[DFT-HSE06] Cs2CuPdCl6 in I4/mmm: maximum absolute local magnetic moment on Pd (atomic-sphere integration) = 0.55 Bohr magnetons
[DFT-HSE06] Li2FeTiO4 in Cm: theoretical electronic band gap = 1.4 eV